Computed values

lithium aluminum selenide (LiAlSe2) (Pna21), (010)-oriented surface
functional: band alignment in G0W0 (on r2SCAN's bands)
surface ionisation energy by G0W0: 7.78 eV
surface electron affinity by G0W0 at the most stable face: 2.72 eV